DFT results

With DFT (r2SCAN), we obtain for Pt4VMnNb2 [Cmmm] a lowest zone-center optical phonon frequency (negative if imaginary) of 94.74 cm⁻¹.
With DFT (r2SCAN), we obtain for GaInAg4Li2 [P4/mmm] an imaginary dielectric function ε2 (interband only) at 0.5 eV of 37, an imaginary dielectric function ε2 (interband only) at 0.75 eV of 30, an imaginary dielectric function ε2 (interband only) at 1 eV of 20, an imaginary dielectric function ε2 (interband only) at 1.25 eV of 7.7, an imaginary dielectric function ε2 (interband only) at 1.5 eV of 4.0 and an imaginary dielectric function ε2 (interband only) at 2 eV of 1.7.
With r²SCAN+rVV10 shifted to the HSE06 gap, we obtain for C12H11ClN4O4 [P-1] a real part of the refractive index at 589 nm with the electric field 22° off the b axis of 1.55, an index of refraction at 589 nm along a principal axis tilted 34° from a of 1.95 and a n (λ = 589 nm, E at 38° to c) of 2.06.
Calculations on AuNiSe2 [P6_3/mmc] with DFT (r2SCAN) yield an average interband contribution to Im(ε) in the 800–2500 nm range of 15.
With hybrid DFT (HSE06), we obtain for a nearest-neighbor Y_Ca–Y_Ca pair in α-CaF2 (remark: the host may rearrange around Y_Ca–Y_Ca(0)) a charge-state transition level (+2/0) referenced to the VBM of 8.08 eV and a charge-state transition level (+2/0) under the CBM of 1.38 eV.
With HSE06 + spin-orbit coupling, we obtain for Mo2TeSe2S [P3m1] an intrinsic a-axis conductivity per unit relaxation time (σa/τ) at T = 300 K of 20 ×10¹⁸ per Ω m s, an intrinsic a-axis conductivity per unit relaxation time (σa/τ) at T = 600 K of 21 ×10¹⁸ per Ω m s and an intrinsic a-axis conductivity per unit relaxation time (σa/τ) at T = 900 K of 22 ×10¹⁸ per Ω m s.
With r²SCAN with HSE06 band edges, we obtain for Ge_i in GeTe2O6 [P2_1/c] (in the growth environment that most promotes this defect) (remark: further charges may be stable) an E_form at the VBM (q = +4) of -3.02 eV, an E_form at the VBM (q = +3) of -1.77 eV, an E_form at the VBM (q = +2) of -1.27 eV, an E_form at the VBM (q = +1) of 1.44 eV and an E_form at the VBM (q = 0) of 4.29 eV.
With SevenNet-0 (machine-learned potential), we obtain for NiCdC2O6 [R-3] (+1% equibiaxial strain in (0001)) a lowest zone-center optical phonon frequency (negative if imaginary) of 118.5 cm⁻¹.
Calculations on Cd2KRbP2 [P-3m1] with r²SCAN+rVV10 shifted to the HSE06 gap yield a calculated onset–gap separation (E_onset − E_gap) of 0.02 eV, an energy at which direct absorption first reaches 10 per micrometre of 1.83 eV, a direct contribution to the absorption coefficient at 589 nm of 13 per μm and a theoretical maximum power conversion efficiency of a 0.5 μm thick solar cell from direct absorption of 31.1 %.
Calculations on N_Ge in wurtzite-derived MgGeN2 (in the growth environment that most promotes this defect) with r²SCAN with HSE06 band edges yield an E_form at the VBM (q = +1) of 6.39 eV, an E_form at the VBM (q = 0) of 8.22 eV and an E_form at the VBM (q = -1) of 11.22 eV.
Calculations on Y2CuAg3 [P4mm] with DFT (r2SCAN) yield an elastic constant C11 of 103 GPa, an elastic constant C12 of 66.1 GPa, an elastic constant C13 of 70.0 GPa, an elastic constant C33 of 134 GPa, an elastic constant C44 of 19.5 GPa and an elastic constant C66 of 64.3 GPa.
With DFT (r2SCAN), we obtain for Ag8Ge [I4/mmm] a bare conduction-electron plasma energy Ep of 6.03 eV, a minimum unscreened plasma energy over polarizations of 5.77 eV, a Q_LSP (−ε′/ε″) at 633 nm of 1.9, a solar absorptance of an opaque sample of 19 %, a luminous transmittance T_lum for a 10 nm thin film of 34 % and a spectral width of the hyperbolic regime of 0.00 eV.
Calculations on the (100) face of La2OSe2 [Cmc2_1] (d_slab = 8.3 Å) with HISS+SOC yield a valence band maximum below the vacuum level of 5.20 eV.
Calculations on VMnBr4 [P2/m] with hybrid DFT (HSE06) yield a calculated electronic band gap of a single layer of 4.06 eV.
With PET-MAD-S 1.6 (machine-learned potential), we obtain for GaRhS [Pmn2_1] a lowest zone-center optical phonon frequency (negative if imaginary) of 89.39 cm⁻¹.
With DFT (r2SCAN), we obtain for Y4Si3 [I-43d] an imaginary dielectric function ε2 (interband only) at 3 eV of 10 and an imaginary dielectric function ε2 (interband only) at 5 eV of 7.7.